Calculated properties

| crystal | space group | functional | DOS within ~0.2 eV of E_F [states/eV per atom] |
|---|---|---|---|
| WC-type NbN | P-6m2 | MS2 | 0.092 |